Simulation summary

Within HSE06+D3, Sn3S2Se4 in P-3m1, trigonal ((0001) biaxial strain, ε = +3%) is found to have a lowest zone-center optical phonon frequency (negative if imaginary) of 16.01 cm-1.
Y2Si4CN6 in P21/c was studied in r²SCAN, where its N 2p electron count per atom (filled states) equals 4.4 and its mean energy of the filled nitrogen 2p states measured from the valence band edge equals -2.69 eV.
A Fe substitutional on Se in Te3SeO8 in P-1, triclinic was studied in the study of a defect (r2SCAN+rVV10, against HSE06's band edges), where its defect formation enthalpy at mid-gap E_F under the growth conditions most favourable to the defect equals 1.97 eV.
Within PET-OMat-S (machine-learned potential), HgCu4 in I4/m, tetragonal ([110] axis strained uniaxially by +1%) is found to have a lowest zone-center optical phonon frequency (negative if imaginary) of 96.59 cm-1.
Within HSE, a substitutionally disordered alloy of BiVxAs1−xO4 (x = 0.5) in I41/a, tetragonal is found to have a theoretical energy band gap of 3.67 eV.
Within r²SCAN, SrPdCuGe2 in I-4m2 is found to have a single-crystal elastic constant C11 of 147 GPa, a single-crystal elastic constant C12 of 41.9 GPa, a single-crystal elastic constant C13 of 64.4 GPa, a single-crystal elastic constant C33 of 119 GPa, a single-crystal elastic constant C44 of 38.8 GPa and a single-crystal elastic constant C66 of 27.9 GPa.
Within GGA-PBEsol, a neutral interstitial H atom in CaMnOS in Cmc21, orthorhombic (supercell of 32 atoms) (remark: not the ground state) is found to have a M_tot per cell of 39 μ_B and a maximum local spin moment of 3.881 μ_B.
A vacant S site in Ag2Sc2HfS6 in P-31m, trigonal was studied in HSE (remark: further charges may be stable; The perfect crystal gains by a distortion that a defect or a carrier set off in another calculation, so it is probably unstable at 0 K, and these numbers are for the undistorted form), where its ε(+2/0) − E_v equals 1.01 eV and its E_c − ε(+2/0) equals 0.86 eV.
Within r²SCAN, CaWF6 in Fm-3m is found to have a formation enthalpy of -3.07 eV/atom.
Mg8Te3Se5 in Cm, monoclinic was studied in rVV10 (remark: without LO-TO splitting), where its highest Γ-point phonon frequency equals 315 cm-1.
Sr2CuP2O8 in C2/m, monoclinic was studied in HSE, where its theoretical energy band gap equals 3.08 eV.
Y4As2TeSe in P2/m, monoclinic was studied in r2SCAN+rVV10, where its interband part of Im ε(ω) at a photon energy of 3 eV equals 7.0 and its interband part of Im ε(ω) at a photon energy of 5 eV equals 9.5.
BaTb2S4 in Pnma was studied in r2SCAN+rVV10, where its formation enthalpy equals -2.51 eV/atom.
Within HSE, CoBr2·6H2O in C2/m is found to have a theoretical energy band gap of 4.73 eV.
Cr2Mn4Ga3N3 in C2/c, monoclinic was studied in r²SCAN, where its total magnetic moment per atom equals 0.00 μB per atom.
BaGdO3 in Imma, orthorhombic was studied in r²SCAN, where its Ba 5d contribution to N(E_F) in states per eV per Ba atom equals 0.011, its Gd 5d contribution to N(E_F) in states per eV per Gd atom equals 0.039, its Gd 4f contribution to N(E_F) in states per eV per Gd atom equals 0.17 and its O 2p contribution to N(E_F) in states per eV per O atom equals 0.38.
Within r2SCAN+rVV10, Li4SnSe4 in Pnma, orthorhombic is found to have an elastic shear modulus of 13 GPa and an E of 34 GPa.
LaMgAuGa in F-43m, cubic was studied in r²SCAN, where its CIELAB lightness L* equals 83, its colour parameter a* equals 1, its color parameter b* equals 10 and its CIELAB chroma equals 11.
Within r2SCAN+rVV10 with HSE06 band edges, a Se-on-Cd antisite in Cd4SeS3 in R3m, rhombohedral (under growth conditions most conducive to the defect, on the 3a site at (0, 0, 0.5)) (remark: further charges may be stable) is found to have a ΔE_f(q = +2) with the Fermi energy at the VBM of 1.46 eV, a ΔE_f(q = +1) with the Fermi energy at the VBM of 1.44 eV, a ΔE_f(q = 0) with the Fermi energy at the VBM of 1.81 eV, a ΔE_f(q = -1) with the Fermi energy at the VBM of 3.37 eV and a ΔE_f(q = -2) with the Fermi energy at the VBM of 5.15 eV.
Within r2SCAN+rVV10, NaLi11P4 in R-3m, rhombohedral is found to have a theoretical energy band gap of 1.92 eV.
Conduction-band electrons in Bi2O2S in I4/mmm, tetragonal was studied in HSE06 + SOC, where its thermoelectric power at 300 K and a carrier density of 1e+18 cm⁻³ equals -308 μV K⁻¹, its thermoelectric power at 300 K and a carrier density of 1e+19 cm⁻³ equals -132 μV K⁻¹ and its thermoelectric power at 300 K and a carrier density of 1e+20 cm⁻³ equals -38 μV K⁻¹.
a (100)-oriented CaBe2N2 surface in I4/mcm, tetragonal (8.3 Å thick) was studied in GGA-PBEsol, where its E_vac − E_CBM equals 3.05 eV.
Within r2SCAN+rVV10, Rb5TlI6 in C2/m, monoclinic is found to have a theoretical energy band gap of 4.30 eV.
Ce2TeF4 in R-3m, rhombohedral was studied in r2SCAN+U, where its electric field gradient (EFG) V_zz at tellurium nuclei equals 3.25 ×10²¹ V/m² and its quadrupole asymmetry parameter for tellurium equals 0.16.